Calculated properties

With r2SCAN meta-GGA, we obtain for Gd2Hf2O5S2 [I4/mmm] a dNN(Hf–O) of 1.94 Å, a dNN(Gd–O) of 2.51 Å and a dNN(Gd–S) of 2.89 Å.

With r2SCAN meta-GGA, we obtain for LaMgIn6 [P4/mmm] a dNN(Mg–In) of 3.19 Å, a distance between nearest indium atoms of 3.20 Å and a dNN(La–In) of 3.39 Å.

Calculations on the Zr-Ti-Fe compound ZrTi2Fe9 [R-3m] with r2SCAN meta-GGA yield a distance between nearest iron atoms of 2.39 Å, a dNN(Ti–Fe) of 2.80 Å and a dNN(Zr–Fe) of 2.81 Å.

With r2SCAN meta-GGA, we obtain for Cs2K2TeO5 [P42/mnm] a dNN(Te–O) of 1.87 Å, a dNN(K–O) of 2.69 Å and a dNN(Cs–O) of 2.89 Å.

With r2SCAN meta-GGA, we obtain for the zirconium aluminum carbide Zr3Al4C6 [R-3m] a dNN(Al–C) of 1.94 Å and a dNN(Zr–C) of 2.35 Å.

With r2SCAN meta-GGA, we obtain for the Zr-Cu-Zn compound Zr2Cu5Zn12 [R-3m] a dNN(Cu–Zn) of 2.47 Å, a distance between nearest copper atoms of 2.57 Å and a dNN(Zr–Cu) of 2.91 Å.

With r2SCAN meta-GGA, we obtain for CaPd(BO3)2 [R-3] a dNN(B–O) of 1.37 Å, a dNN(Pd–O) of 2.00 Å and a dNN(Ca–O) of 2.35 Å.

With r2SCAN meta-GGA, we obtain for La3IO8 [Cmcm] a dNN(I–O) of 1.86 Å and a dNN(La–O) of 2.33 Å.